Computed values

Formula; Space group; System; Theory; Remark; Result; observed
Ni2Mn3O8; C2/m; -; r²SCAN+U+rVV10; -; formation energy -1.66 eV per atom; -
In2 Sn1 Sr2; C2/m; -; r²SCAN; -; "shortest In–In bond length 2.80 Å; shortest In–Sn distance 2.86 Å; shortest Sr–Sn distance 3.41 Å; shortest Sr–In distance 3.45 Å"; -
Co1 Fe1 Pt3; P21/m; -; r²SCAN; -; "mean Bader effective charge QB of Fe 0.92 e; mean Bader effective charge QB of Co 0.53 e; mean Bader effective charge QB of Pt -0.48 e"; -
Au2 Cu1 Mn1; P4/mmm; -; r²SCAN; -; "zz component of the Mn electric-field-gradient tensor in its principal axis system 0.24 ×10²¹ V/m²; Mn quadrupolar asymmetry parameter ηQ 0.00; magnitude of e²qQ/h at the Mn site 1.89 MHz; highest Mn NQR frequency 0.566 MHz; zz component of the Cu electric-field-gradient tensor in its principal axis system 0.88 ×10²¹ V/m²; Cu quadrupolar asymmetry parameter ηQ 0.00"; -
ScTa4Ru5; P4/mmm; -; r²SCAN; -; "real part of the dielectric constant at a wavelength of 633 nm 11; ε2 at 633 nm 18"; -
Cu1 Si1 Zr1; Pnma; neutral copper-site vacancy (VCu), μ_Cu at the Cu-rich limit; r²SCAN; -; "formation energy of the unrelaxed defect 1.48 eV; net moment change 0.0 μ_B"; -
Ge1 Ni2 Sb1 Ti2; I-42d; T = 300 K; r²SCAN; -; "cubic anharmonic force as a percentage of the harmonic force at classical thermal displacements 15; four-phonon share of heat-carrying phonon scattering in per cent 3; coherence contribution to lattice thermal conductivity in percent 3"; -
2H-Ge; -; +1% [1-100] uniaxial strain; optB88-vdW; -; lowest zone-center optical phonon frequency (negative if imaginary) 48.51 cm-1; -
BiOF(001) (P4/nmm)/BaMg2P2(0001) (P-3m1); -; -; r²SCAN+rVV10; -; "work of separation per unit area 0.973 J/m2; shortest distance across the interface 1.98 Å; interface dipole potential -0.302 eV"; -
Al1 As3 N3 Sb1; Cm; -; HSE; -; lowest zone-center optical phonon frequency (negative if imaginary) -209.5 cm-1; -
Mg2 Ni1 Pt1; Fm-3m; -; r²SCAN; -; "interband contribution to ε2 at 3 eV 9.2; interband contribution to ε2 at 5 eV 4.8"; -
Ce1 H6 Ru1; R-3m; -; r²SCAN; -; "energy above hull (E_hull) 88 meV per atom; E_coh per atom 3.38 eV per atom; crystal density 6.28 g cm⁻³"; -
Co2 In5 La1; Immm; -; r²SCAN with spin–orbit coupling; -; "MAE/V 0.36 MJ/m³; magnetic anisotropy energy (MAE) 0.20 meV per magnetic atom"; -
anti-CdI2-type Ti2O; -; +1% [1-100] uniaxial strain; DFT-LDA; -; lowest zone-center optical phonon frequency (negative if imaginary) 158.4 cm-1; -
Ba1 Cu2 O2 (100) surface; I41/amd; -; r²SCAN; -; surface energy γ 0.65 J/m2; -
C4 Ni1 Y2; Ibam; -; r²SCAN; -; "mean Bader effective charge QB of Y 1.88 e; mean Bader effective charge QB of Ni 0.37 e; mean Bader effective charge QB of C -1.03 e"; -
SnAu; -; (110) film, about 15 Å thick, with Bi for the outermost Sn; DFT-LDA; -; density of electronic states g(E) within roughly 0.2 eV on either side of the Fermi level 0.402 states/eV per atom; -
AlB2-type HfB2; P6/mmm; -; PBEsol with spin–orbit coupling; -; intrinsic resistivity at 300 K 5.3 μΩ cm; resistivity = 10 μΩ cm
Bi2 Ca1 O4; C2/m; bismuth-on-calcium antisite (BiCa), defect formation energy minimized over growth conditions; r²SCAN with HSE06 band edges; further charges may be stable; defect formation enthalpy with the Fermi energy at midgap -0.27 eV; -
Bi2 Hg1 Na4; R-3m; -; r²SCAN+rVV10; -; "shortest Hg–Bi distance 2.74 Å; shortest Na–Bi distance 3.23 Å"; -
Cmce Ba5Sb4(100) on Fm-3m BaSe(100); -; -; r²SCAN+rVV10; -; "work of separation per unit area 0.507 J/m2; shortest distance across the interface 3.27 Å; interface dipole potential 1.25 eV"; -
Ir1 O6 Sr2 Zr1; C2/m; at 2 gigapascals; r²SCAN; -; calculated band gap 0.00 eV; -
F6 In2 Mn1; P-1; -; r²SCAN+U; -; B0 60 GPa; -
CsBe2(BO3)F2; R32; -; r²SCAN; -; "frequency of the most intense IR-active phonon 738 cm-1; intensity of the strongest infrared line 2066 km/mol; sum of IR intensities 5665 km/mol; highest polar LO phonon frequency 1380 cm-1"; -